DFT results

compound & space group & theory & unscreened free-carrier plasma energy ħω_p [eV] & minimum unscreened plasma energy over polarizations [eV] & lowest-energy plasmon [eV] & plasmonic FOM (−Re ε/Im ε) at 633 nm & opaque-surface solar absorptance α$_{sol}$ [%] & luminous transmittance of a 10 nm thick film [%] \\
\hline
CaLaNiZn & Amm2 & r2SCAN meta-GGA & 2.93 & 2.85 & 11.44 & 0.39 & 37 & 28 \\
SrCa2Cu2 & P4/mbm & r2SCAN meta-GGA & 2.88 & 2.63 & 8.14 & 0.96 & 34 & 45 \\